[SevenNet-l3i5 (machine-learned potential)] Fe3Pt2Ni5 (space group No. 123): elastic stiffness constant C44 = 101.8 GPa, VRH Poisson's ratio = 0.337, longitudinal wave velocity of the polycrystalline aggregate = 5.012 km/s, speed of sound (shear waves, polycrystal) = 2.487 km/s, θ_D from elastic constants = 361.7 K
[EAM (force field)] CoPt3Ni4 (space group P4/mmm): elastic stiffness constant C44 = 90.34 GPa, VRH Poisson's ratio = 0.372, longitudinal wave velocity of the polycrystalline aggregate = 4.211 km/s, speed of sound (shear waves, polycrystal) = 1.903 km/s, θ_D from elastic constants = 277.7 K
[SevenNet-l3i5 (machine-learned potential)] VPd2Ni (space group P4/mmm): elastic stiffness constant C44 = 66.64 GPa, VRH Poisson's ratio = 0.378, longitudinal wave velocity of the polycrystalline aggregate = 5.059 km/s, speed of sound (shear waves, polycrystal) = 2.239 km/s, θ_D from elastic constants = 311.2 K
[optPBE-vdW] Zn6HfO8 (space group No. 225): elastic stiffness constant C44 = 66.21 GPa, VRH Poisson's ratio = 0.336, longitudinal wave velocity of the polycrystalline aggregate = 5.369 km/s, speed of sound (shear waves, polycrystal) = 2.670 km/s, θ_D from elastic constants = 398.3 K
[PET-MAD-S 1.6 (machine-learned potential)] ZrTaBSn (space group No. 156): elastic stiffness constant C44 = 105.3 GPa, VRH Poisson's ratio = 0.225, longitudinal wave velocity of the polycrystalline aggregate = 4.926 km/s, speed of sound (shear waves, polycrystal) = 2.933 km/s, θ_D from elastic constants = 371.0 K
[PET-OMat-S (machine-learned potential)] YNi2GeP (space group No. 107): elastic stiffness constant C44 = 77.32 GPa, VRH Poisson's ratio = 0.294, longitudinal wave velocity of the polycrystalline aggregate = 5.530 km/s, speed of sound (shear waves, polycrystal) = 2.988 km/s, θ_D from elastic constants = 401.8 K
[PET-MAD-S 1.6+D3(BJ) (machine-learned potential)] In3Ga2Al2P7 (space group I-4m2): elastic stiffness constant C44 = 53.01 GPa, VRH Poisson's ratio = 0.273, empirical Vickers hardness estimate = 6.090 GPa, longitudinal wave velocity of the polycrystalline aggregate = 5.662 km/s, speed of sound (shear waves, polycrystal) = 3.165 km/s, θ_D from elastic constants = 373.1 K
[MACE-MPA-0 (machine-learned potential)] IrNiCu3Al5 (space group No. 99): elastic stiffness constant C44 = 90.21 GPa, VRH Poisson's ratio = 0.346, longitudinal wave velocity of the polycrystalline aggregate = 5.532 km/s, speed of sound (shear waves, polycrystal) = 2.686 km/s, θ_D from elastic constants = 382.4 K
[PET-OMAD-S (machine-learned potential)] CaSrSb (space group No. 139): elastic stiffness constant C44 = 20.56 GPa, VRH Poisson's ratio = 0.204, longitudinal wave velocity of the polycrystalline aggregate = 3.761 km/s, speed of sound (shear waves, polycrystal) = 2.293 km/s, θ_D from elastic constants = 234.4 K
[MACE-MPA-0+D3(BJ) (machine-learned potential)] AgAlSnS4 (space group No. 82): elastic stiffness constant C44 = 24.41 GPa, maximum zone-centre phonon frequency ω_max of the modelled cell = 435.5 cm⁻¹, VRH Poisson's ratio = 0.314, longitudinal wave velocity of the polycrystalline aggregate = 3.857 km/s, speed of sound (shear waves, polycrystal) = 2.009 km/s, θ_D from elastic constants = 235.1 K
[MACE-MPA-0 (machine-learned potential)] Ru2RhCo4Ni (space group No. 123): elastic stiffness constant C44 = 157.1 GPa, VRH Poisson's ratio = 0.262, longitudinal wave velocity of the polycrystalline aggregate = 6.236 km/s, speed of sound (shear waves, polycrystal) = 3.540 km/s, θ_D from elastic constants = 508.7 K
[MACE-MPA-0 (machine-learned potential)] NiCuTe (space group No. 129): elastic stiffness constant C44 = 18.41 GPa, VRH Poisson's ratio = 0.385, longitudinal wave velocity of the polycrystalline aggregate = 3.255 km/s, speed of sound (shear waves, polycrystal) = 1.408 km/s, θ_D from elastic constants = 187.0 K
[rVV10] CdPtSn (space group No. 216): elastic stiffness constant C44 = 19.34 GPa, VRH Poisson's ratio = 0.392, longitudinal wave velocity of the polycrystalline aggregate = 3.256 km/s, speed of sound (shear waves, polycrystal) = 1.373 km/s, θ_D from elastic constants = 162.1 K
[GFN1-xTB (tight binding)] Pb3ZnSe2Te2 (space group R-3m): elastic stiffness constant C44 = 18.35 GPa, VRH Poisson's ratio = 0.411, longitudinal wave velocity of the polycrystalline aggregate = 3.290 km/s, speed of sound (shear waves, polycrystal) = 1.278 km/s, θ_D from elastic constants = 143.9 K
[PET-OMat-S (machine-learned potential)] LaCr12 (space group No. 139): elastic stiffness constant C44 = 51.25 GPa, VRH Poisson's ratio = 0.384, longitudinal wave velocity of the polycrystalline aggregate = 5.416 km/s, speed of sound (shear waves, polycrystal) = 2.349 km/s, θ_D from elastic constants = 332.5 K
[PET-OMAD-S (machine-learned potential)] bromellite (BeO): elastic stiffness constant C44 = 121.8 GPa, VRH Poisson's ratio = 0.222, longitudinal wave velocity of the polycrystalline aggregate = 11.52 km/s, speed of sound (shear waves, polycrystal) = 6.889 km/s, θ_D from elastic constants = 1193 K [observed: C44 = 147.7 GPa (wurtzite, 298 K, ultrasonic), Poisson's ratio = 0.26 (ceramic), longitudinal speed of sound = 11910 m/s (porosity 0.006), transverse speed of sound = 7.03 km/s (ceramic, sample density 2.84 g/cm3, not fully dense), Debye temperature = 1173 K]
[LDA] SnSeHBr (space group No. 160): elastic stiffness constant C44 = -27.90 GPa
[SevenNet-0 (machine-learned potential)] Ru3Al2Si (space group No. 123): elastic stiffness constant C44 = 62.07 GPa, VRH Poisson's ratio = 0.365, longitudinal wave velocity of the polycrystalline aggregate = 6.056 km/s, speed of sound (shear waves, polycrystal) = 2.790 km/s, θ_D from elastic constants = 395.8 K
[PET-MAD-S 1.6 (machine-learned potential)] Li2SrCaBi2 (space group No. 164): elastic stiffness constant C44 = 25.22 GPa, VRH Poisson's ratio = 0.171, longitudinal wave velocity of the polycrystalline aggregate = 3.334 km/s, speed of sound (shear waves, polycrystal) = 2.101 km/s, θ_D from elastic constants = 227.5 K
[MACE-MPA-0 (machine-learned potential)] TaNbAu8 (space group No. 83): elastic stiffness constant C44 = 44.06 GPa, VRH Poisson's ratio = 0.399, longitudinal wave velocity of the polycrystalline aggregate = 3.499 km/s, speed of sound (shear waves, polycrystal) = 1.433 km/s, θ_D from elastic constants = 185.5 K
[PET-MAD-S 1.6 (machine-learned potential)] SrPb2Bi (space group No. 123): elastic stiffness constant C44 = 15.60 GPa, VRH Poisson's ratio = 0.339, longitudinal wave velocity of the polycrystalline aggregate = 2.497 km/s, speed of sound (shear waves, polycrystal) = 1.231 km/s, θ_D from elastic constants = 129.7 K
[MACE-MPA-0 (machine-learned potential)] LuAgSSe (space group R-3m): elastic stiffness constant C44 = 24.67 GPa, VRH Poisson's ratio = 0.410, longitudinal wave velocity of the polycrystalline aggregate = 3.312 km/s, speed of sound (shear waves, polycrystal) = 1.296 km/s, θ_D from elastic constants = 154.2 K
[MACE-MPA-0+D3(BJ) (machine-learned potential)] ilmenite-type CaPbO3 (space group R-3): elastic stiffness constant C44 = 47.73 GPa, VRH Poisson's ratio = 0.322, longitudinal wave velocity of the polycrystalline aggregate = 5.090 km/s, speed of sound (shear waves, polycrystal) = 2.606 km/s, θ_D from elastic constants = 356.4 K
[SevenNet-0 (machine-learned potential)] SrBiPO6 (space group P312): elastic stiffness constant C44 = 36.88 GPa, VRH Poisson's ratio = 0.319, longitudinal wave velocity of the polycrystalline aggregate = 4.985 km/s, speed of sound (shear waves, polycrystal) = 2.571 km/s, θ_D from elastic constants = 356.5 K
[GGA-PBEsol] chalcopyrite AuInTe2: elastic stiffness constant C44 = 22.54 GPa, VRH Poisson's ratio = 0.357, longitudinal wave velocity of the polycrystalline aggregate = 3.149 km/s, speed of sound (shear waves, polycrystal) = 1.484 km/s, θ_D from elastic constants = 155.6 K
[SevenNet-0 (machine-learned potential)] Hg2Cd4S3Se3 (space group No. 156): elastic stiffness constant C44 = 11.39 GPa, VRH Poisson's ratio = 0.370, longitudinal wave velocity of the polycrystalline aggregate = 3.324 km/s, speed of sound (shear waves, polycrystal) = 1.509 km/s, θ_D from elastic constants = 166.0 K
[PET-MAD-S 1.6 (machine-learned potential)] MgCd2WN4 (space group I-42m): elastic stiffness constant C44 = 59.00 GPa, VRH Poisson's ratio = 0.325, longitudinal wave velocity of the polycrystalline aggregate = 5.124 km/s, speed of sound (shear waves, polycrystal) = 2.608 km/s, θ_D from elastic constants = 356.8 K
[PET-MAD-S 1.6 (machine-learned potential)] Y2PTe (space group No. 166): elastic stiffness constant C44 = 46.36 GPa, VRH Poisson's ratio = 0.241, longitudinal wave velocity of the polycrystalline aggregate = 4.573 km/s, speed of sound (shear waves, polycrystal) = 2.671 km/s, θ_D from elastic constants = 296.4 K
[PET-OMat-S (machine-learned potential)] MgCd2Hg2S5 (space group R3m): elastic stiffness constant C44 = 14.83 GPa, VRH Poisson's ratio = 0.352, longitudinal wave velocity of the polycrystalline aggregate = 3.792 km/s, speed of sound (shear waves, polycrystal) = 1.814 km/s, θ_D from elastic constants = 205.4 K
[GGA-PBEsol] TiTaWPt (space group F-43m): elastic stiffness constant C44 = 104.6 GPa, polarization-averaged intraband plasma energy = 4.937 eV, mean ρ_0 × λ over crystal directions = 8.540 10⁻¹⁶ Ω m², VRH Poisson's ratio = 0.333, longitudinal wave velocity of the polycrystalline aggregate = 4.748 km/s, speed of sound (shear waves, polycrystal) = 2.377 km/s
[SevenNet-0 (machine-learned potential)] ZnSiO3 (space group R3c): elastic stiffness constant C44 = 103.5 GPa, VRH Poisson's ratio = 0.268, longitudinal wave velocity of the polycrystalline aggregate = 8.307 km/s, speed of sound (shear waves, polycrystal) = 4.678 km/s, θ_D from elastic constants = 753.0 K
[GGA-PBEsol] NaAg2BiBr6 (space group No. 146): elastic stiffness constant C44 = 6.34 GPa, VRH Poisson's ratio = 0.404, longitudinal wave velocity of the polycrystalline aggregate = 2.606 km/s, speed of sound (shear waves, polycrystal) = 1.044 km/s, θ_D from elastic constants = 114.5 K